monoclinic BaZn2(PO4)2 [P21/c], Li(Zn), 4e (0.43, 0.07, 0.71)
functional: r²SCAN with HSE06 band edges
remark: further charges may be stable
zero-phonon line energy E_ZPL for capture of an electron by the defect with charge 0: 4.13 eV
reorganization energy for electron capture by the q = 0 defect: 1.41 eV
average phonon energy ⟨ħω⟩ for electron trapping at a defect of charge 0: 78 meV
Huang–Rhys factor S (lower bound, electron capture, q = 0): 17.9
classical electron capture barrier for charge state 0: 1.32 eV
photoluminescence peak energy for radiative recombination of a conduction-band electron with the defect in charge state 0: 2.72 eV

KBiS2 [R-3m], Ni on Bi's site
functional: r²SCAN+rVV10 with HSE06 band edges
remark: further charges may be stable
zero-phonon line energy E_ZPL for capture of an electron by the defect with charge +2: 1.41 eV
reorganization energy for electron capture by the q = +2 defect: 1.03 eV
average phonon energy ⟨ħω⟩ for electron trapping at a defect of charge +2: 11 meV
Huang–Rhys factor S (lower bound, electron capture, q = +2): 89.9
classical electron capture barrier for charge state +2: 0.03 eV

tetragonal MgZnSn2As4 [I-4], O(As)
functional: r²SCAN+rVV10 with HSE06 band edges
remark: further charges may be stable
zero-phonon energy for hole capture at a centre of charge -1: 0.55 eV
Franck-Condon shift dFC for capture of a hole by a center of charge -1: 0.25 eV
average phonon energy for hole capture in charge state -1: 14 meV
lower limit on the Huang–Rhys factor for hole capture by a center of charge -1: 17.1
classical NMP hole-capture barrier (initial charge state -1): 0.09 eV
peak photon energy emitted if hole capture by the -1 charge state is radiative: 0.30 eV

TiSnO4 [Cm], N on O's site, site 2a at 0.79 0 0.45
functional: r²SCAN with HSE06 band edges
zero-phonon line energy E_ZPL for capture of an electron by the defect with charge 0: 1.90 eV
reorganization energy for electron capture by the q = 0 defect: 1.21 eV
average phonon energy ⟨ħω⟩ for electron trapping at a defect of charge 0: 56 meV
Huang–Rhys factor S (lower bound, electron capture, q = 0): 21.7
classical electron capture barrier for charge state 0: 0.10 eV
photoluminescence peak energy for radiative recombination of a conduction-band electron with the defect in charge state 0: 0.69 eV

chalcopyrite CdGeP2 [I-42d], Ge(Cd)
functional: r²SCAN with HSE06 band edges
zero-phonon line energy E_ZPL for capture of an electron by the defect with charge +2: 0.93 eV
reorganization energy for electron capture by the q = +2 defect: 0.23 eV
average phonon energy ⟨ħω⟩ for electron trapping at a defect of charge +2: 27 meV
Huang–Rhys factor S (lower bound, electron capture, q = +2): 8.5
classical electron capture barrier for charge state +2: 0.53 eV
photoluminescence peak energy for radiative recombination of a conduction-band electron with the defect in charge state +2: 0.70 eV

ScVO4 [Cmcm], interstitial Sc
functional: r²SCAN with HSE06 band edges
remark: further charges may be stable
zero-phonon energy for hole capture at a centre of charge +2: 2.99 eV

tetragonal ordered Mg0.25Zn0.75S [I-42m], Gd(Zn), Wyck. 4d, x/a = 0, y/b = 0.5, z/c = 0.25
functional: r²SCAN with HSE06 band edges
zero-phonon energy for hole capture at a centre of charge 0: 3.45 eV
Franck-Condon shift dFC for capture of a hole by a center of charge 0: 0.57 eV
average phonon energy for hole capture in charge state 0: 27 meV
lower limit on the Huang–Rhys factor for hole capture by a center of charge 0: 21.3
classical NMP hole-capture barrier (initial charge state 0): 3.59 eV
peak photon energy emitted if hole capture by the 0 charge state is radiative: 2.87 eV

2H-WS2 [P63/mmc], interstitial Zn
functional: HSE06
remark: further charges may be stable
zero-phonon energy for hole capture at a centre of charge 0: 0.97 eV
Franck-Condon shift dFC for capture of a hole by a center of charge 0: 0.02 eV
peak photon energy emitted if hole capture by the 0 charge state is radiative: 0.95 eV
luminescence band width at 300 K for capture of a hole by the defect with charge 0: 0.08 eV

β-SnB4O7, Vac(B), Wyckoff 4b, (x, y, z) = (0.25, 0.82, 0.91)
functional: r²SCAN with HSE06 band edges
remark: further charges may be stable
zero-phonon line energy E_ZPL for capture of an electron by the defect with charge -2: 3.43 eV
reorganization energy for electron capture by the q = -2 defect: 1.26 eV
average phonon energy ⟨ħω⟩ for electron trapping at a defect of charge -2: 77 meV
classical electron capture barrier for charge state -2: 0.93 eV
photoluminescence peak energy for radiative recombination of a conduction-band electron with the defect in charge state -2: 2.17 eV
PL FWHM (300 K, electron capture, initial charge -2): 0.77 eV

ZnP4 [P41212], S on P's site, site 8b at 0.01 0.9 0.13
functional: r²SCAN with HSE06 band edges
zero-phonon energy for hole capture at a centre of charge -1: 0.98 eV
Franck-Condon shift dFC for capture of a hole by a center of charge -1: 0.36 eV
average phonon energy for hole capture in charge state -1: 24 meV
lower limit on the Huang–Rhys factor for hole capture by a center of charge -1: 14.9
classical NMP hole-capture barrier (initial charge state -1): 0.26 eV
peak photon energy emitted if hole capture by the -1 charge state is radiative: 0.62 eV

zinc-blende GaAs, As(Ga)
functional: r²SCAN with HSE06 band edges
zero-phonon energy for hole capture at a centre of charge 0: 0.73 eV
Franck-Condon shift dFC for capture of a hole by a center of charge 0: 0.18 eV
average phonon energy for hole capture in charge state 0: 24 meV
lower limit on the Huang–Rhys factor for hole capture by a center of charge 0: 7.4
classical NMP hole-capture barrier (initial charge state 0): 0.43 eV
peak photon energy emitted if hole capture by the 0 charge state is radiative: 0.55 eV

orthorhombic CdBeSe2 [Pna21], F(Se), 4a position with (x, y, z) = (0.11, 0.15, 0.6)
functional: r²SCAN with HSE06 band edges
zero-phonon energy for hole capture at a centre of charge -1: 1.55 eV
Franck-Condon shift dFC for capture of a hole by a center of charge -1: 0.50 eV
average phonon energy for hole capture in charge state -1: 26 meV
lower limit on the Huang–Rhys factor for hole capture by a center of charge -1: 19.2
classical NMP hole-capture barrier (initial charge state -1): 0.56 eV
peak photon energy emitted if hole capture by the -1 charge state is radiative: 1.05 eV

monoclinic SrCa5O6 [C2/m], Vac(O), Wyckoff position 8j (0.24, 0.33, 0.75)
functional: r²SCAN with HSE06 band edges
remark: further charges may be stable
zero-phonon line energy E_ZPL for capture of an electron by the defect with charge +2: 2.94 eV
average phonon energy ⟨ħω⟩ for electron trapping at a defect of charge +2: 51 meV
photoluminescence peak energy for radiative recombination of a conduction-band electron with the defect in charge state +2: 2.11 eV

rhombohedral ordered Mg0.5Cd0.5Se [R3m], Vac(Cd)
functional: r²SCAN+rVV10 with HSE06 band edges
zero-phonon line energy E_ZPL for capture of an electron by the defect with charge -1: 0.81 eV
reorganization energy for electron capture by the q = -1 defect: 0.51 eV
average phonon energy ⟨ħω⟩ for electron trapping at a defect of charge -1: 28 meV
Huang–Rhys factor S (lower bound, electron capture, q = -1): 18.0
classical electron capture barrier for charge state -1: 0.04 eV

Ba2CaBi2 [Cmc21], O on Bi's site, site 4a at 0 0.18 0.74
functional: r²SCAN+rVV10 with HSE06 band edges
zero-phonon energy for hole capture at a centre of charge 0: 0.98 eV
Franck-Condon shift dFC for capture of a hole by a center of charge 0: 0.39 eV
average phonon energy for hole capture in charge state 0: 22 meV
lower limit on the Huang–Rhys factor for hole capture by a center of charge 0: 17.3
classical NMP hole-capture barrier (initial charge state 0): 0.22 eV
peak photon energy emitted if hole capture by the 0 charge state is radiative: 0.59 eV

monoclinic Be2Ge2AsP3 [C2], Vac(P), Wyckoff 2b, (x, y, z) = (0, 0.78, 0.5)
functional: r²SCAN with HSE06 band edges
zero-phonon line energy E_ZPL for capture of an electron by the defect with charge +1: 0.83 eV
reorganization energy for electron capture by the q = +1 defect: 0.16 eV
average phonon energy ⟨ħω⟩ for electron trapping at a defect of charge +1: 36 meV
Huang–Rhys factor S (lower bound, electron capture, q = +1): 4.4
classical electron capture barrier for charge state +1: 0.70 eV
photoluminescence peak energy for radiative recombination of a conduction-band electron with the defect in charge state +1: 0.67 eV